At the r2SCAN level, MgIrF6 [R-3] shows a volume of the unit cell (hexagonal axes, 24 atoms) of 299.0 Å³.

According to EAM (force field), titanium (Ti) [P6/mmm, #191] has a unit-cell volume of 54.32 Å³, a number of atoms in the cell of 3 and a volume per atom of 18.11 Å³.

At the HSE06+D3 level, CsAlTe₂ [I-42d, #122] shows a unit cell volume of 588.5 Å³ and a number of atoms in the cell of 16.

According to PBEsol, NaLiSnMoO₆ [R3, #146] has a unit cell volume (hexagonal axes, 30 atoms) of 334.6 Å³.

At the r2SCAN level, Ta₄Cr₃ [P6/mmm, #191] shows a conventional cell volume of 108.1 Å³ and a number of atoms in the cell of 7.

At the r2SCAN+U level, nickel orthotellurate (Ni₃TeO₆) [P-31c, #163] shows a cell volume (20 atoms) of 218.4 Å³.

At the MACE-MPA-0 (machine-learned potential) level, B1 thorium monocarbide shows a volume of the unit cell (Z = 4) of 152.5 Å³ and a volume per atom of 19.06 Å³.

At the r2SCAN level, TbSH [P4/nmm, #129] shows a unit-cell volume (6 atoms) of 93.00 Å³.

At the SevenNet-l3i5 (machine-learned potential) level, Mg₂Si₂PSb₂As [C2, #5] shows a unit cell volume of 421.8 Å³ and a number of atoms in the cell of 16.

According to HSE06, Fe₃RuAl₁₂ [Amm2, #38] has a unit cell volume (Z = 2) of 498.2 Å³.

At the PET-OMat-S+D3(BJ) (machine-learned potential) level, bismuthinite (bismuth sulfide) [Pnma, #62] shows a unit cell volume of 483.2 Å³, a number of atoms in the cell of 20 and a volume per atom of 24.16 Å³.

According to PBE, Cu2GaAlO4 [C2/m] has a cell volume V of 173.6 Å³ and a number of formula units Z of 2.

According to PBEsol, at 300 K with vibrations, on the crystal relaxed again in that, europium monoxide (EuO) [Fm-3m, #225] has a volume of the unit cell of 124.3 Å³ and a number of formula units Z of 4.

According to PET-OMat-S (machine-learned potential), Ba5Mg [P-62m] has a conventional cell volume of 327.0 Å³ and a number of formula units Z of 1.

According to PBEsol, La₄NiO₈ [Cmmm, #65] has a cell volume V of 349.2 Å³ and a number of atoms in the cell of 26.

According to r2SCAN, LiCuH₂ [R-3m, #166] has a unit cell volume (hexagonal axes, Z = 3) of 106.6 Å³.

At the SG4 level, TiPtAl₅ [P4/mmm, #123] shows a unit cell volume of 113.7 Å³ and a number of formula units Z of 1.

According to PET-OMat-S (machine-learned potential), orthorhombic yttrium orthoferrite [Pnma, #62] has a volume of the unit cell of 232.3 Å³ and a number of formula units Z of 4.

At the r2SCAN level, In4GaAs4Sb [R3m] shows a conventional cell volume (hexagonal axes) of 857.2 Å³, a number of atoms in the cell of 30 and a volume per atom of 28.57 Å³.

At the r2SCAN level, rock salt lithium bromide [Fm-3m, #225] shows a unit cell volume of 164.6 Å³ and a number of formula units Z of 4.

At the rVV10 level, SiH₂ClI [Pna2₁, #33] shows a unit cell volume (Z = 8) of 922.0 Å³ and a volume per atom of 23.05 Å³.

According to HSE12s, Hf5Pt4Au [P4/mmm] has a unit-cell volume of 185.8 Å³, a number of atoms in the cell of 10 and a volume per atom of 18.58 Å³.

At the LDA level, Cs₂AgBr₇ [I4/mmm, #139] shows a unit cell volume of 654.8 Å³ and a number of formula units Z of 2.

According to LDA, SnPbSe₂ [P4/mmm, #123] has a unit-cell volume of 105.6 Å³ and a number of formula units Z of 1.

According to r2SCAN, LiLa₂HO₃ [Immm, #71] has a unit cell volume of 173.7 Å³, a number of atoms in the cell of 14 and a volume per atom of 12.41 Å³.

At the PBE level, KMg4Sb3 [R-3m] shows a unit-cell volume (hexagonal axes, 24 atoms) of 747.1 Å³.

According to PET-OMAD-S (machine-learned potential), WMo₂AlN₄ [P3m1, #156] has a unit cell volume (Z = 1) of 90.42 Å³.

At the PBE level, Pd4Ga3Si [R3] shows a unit cell volume (hexagonal axes) of 361.0 Å³, a number of atoms in the cell of 24 and a volume per atom of 15.04 Å³.

According to r2SCAN+rVV10, PdO2 [R-3m] has a unit cell volume (hexagonal axes) of 102.6 Å³ and a number of atoms in the cell of 9.

At the PET-MAD-S 1.6 (machine-learned potential) level, NbB₄ [C2/m, #12] shows a unit cell volume of 89.69 Å³ and a number of atoms in the cell of 10.

At the PBEsol level, Cs2HfSe3 [Cmcm] shows a unit cell volume (Z = 4) of 861.9 Å³ and a volume per atom of 35.91 Å³.

According to r2SCAN+rVV10, LaCoSi₃ [I4mm, #107] has a unit cell volume (Z = 2) of 166.2 Å³.